DFT results

* S (space group I41/acd): r2SCAN+D4 unit cell volume (16 atoms) 422.2 Å³
* RuPt4 (space group I4/m): SevenNet-l3i5 (machine-learned potential) volume of the unit cell (Z = 2) 152.3 Å³, volume per atom 15.23 Å³
* VPdNi (space group Imm2): PET-OMat-S (machine-learned potential) cell volume 77.93 Å³, number of atoms in the cell 6
* LuRu3C (space group Pm-3m): r²SCAN conventional cell volume 69.20 Å³, number of formula units Z 1
* RbNaCdSnS4 (space group I-4): PET-OMAD-S (machine-learned potential) unit cell volume (Z = 2) 433.1 Å³
* Rh7In (space group Fm-3m): r²SCAN unit cell volume (Z = 4) 459.2 Å³
* CsRb2InBr3Cl (space group Pm): r2SCAN+rVV10 unit cell volume 315.8 Å³, number of atoms in the cell 8, volume per atom 39.48 Å³
* Pt2CuAl (space group Pmmm): r²SCAN unit-cell volume (4 atoms) 55.00 Å³
* B1 CdTe: GGA-PBE unit cell volume 229.8 Å³, number of atoms in the cell 8, volume per atom 28.73 Å³
* Ti5Li3 (space group P4/mmm): GGA-PBEsol volume of the conventional unit cell 139.3 Å³, number of formula units Z 1
* rock-salt SnS (space group Fm-3m): r²SCAN cell volume V (Z = 4) 196.2 Å³, volume per atom 24.53 Å³
* Ruddlesden-Popper Ba2SnO4 (space group I4/mmm): PET-OMAD-S (machine-learned potential) volume of the unit cell (14 atoms) 227.9 Å³, volume per atom 16.28 Å³
* spinel HgCr2Se4: r²SCAN unit-cell volume (56 atoms) 1269 Å³
* Rh2HfSn (space group Fm-3m): r²SCAN unit cell volume (Z = 4) 268.8 Å³, volume per atom 16.80 Å³
* LaScO3 (space group R3c): GGA-PBEsol unit cell volume (hexagonal axes) 395.8 Å³, number of formula units Z 6, volume per atom 13.19 Å³
* NiPtBi2 (space group P-3m1): r2SCAN+rVV10 volume of the conventional unit cell (4 atoms) 83.39 Å³, volume per atom 20.85 Å³
* HfTi2In (space group Pmmm): HSE unit cell volume 77.93 Å³, number of atoms in the cell 4, volume per atom 19.48 Å³
* MnPt8 (space group I4/mmm): HSE (remark: doubtful) conventional cell volume 272.2 Å³, number of atoms in the cell 18
* MgRh2CuB (space group P4/mmm): r²SCAN cell volume (Z = 1) 65.00 Å³
* C26H16Se2 (space group P21/c): HSE06+D3 volume of the conventional unit cell (Z = 2) 938.8 Å³
* NaO (space group Immm): r²SCAN conventional cell volume (8 atoms) 102.7 Å³
* ZnZrO3 (space group R3c): GGA-PBEsol unit cell volume (hexagonal axes) 347.3 Å³, number of atoms in the cell 30, volume per atom 11.58 Å³
* Ca6N3IBr2 (space group P-3m1): r²SCAN unit cell volume (12 atoms) 253.8 Å³
* beta-LiAl: GGA-PBEsol unit cell volume (16 atoms) 254.9 Å³
* LiBaCoGe (space group P21/m): GGA-PBE unit-cell volume 187.4 Å³, number of formula units Z 2
* PdNi2 (space group Immm): SevenNet-l3i5 (machine-learned potential) volume of the unit cell 75.21 Å³, number of formula units Z 2
* RuRh2In3 (space group P4/mmm): HSE unit cell volume (Z = 1) 97.76 Å³
* TiNbVN3 (space group P3m1): CHGNet 0.3.0 (machine-learned potential) cell volume 59.31 Å³, number of atoms in the cell 6
* CuHg2GaTe4 (space group I-4): MACE-MPA-0 (machine-learned potential) unit cell volume 521.6 Å³, number of formula units Z 2
* Ru9Ni (space group P-6m2): PET-OMat-S (machine-learned potential) unit cell volume 135.4 Å³, number of formula units Z 1
* Zn2ScAl3O8 (space group Cm): GGA-PBE unit-cell volume 295.3 Å³, number of atoms in the cell 28
* La6CoRhPt2 (space group R3): r²SCAN unit cell volume (hexagonal axes, 30 atoms) 896.4 Å³, volume per atom 29.88 Å³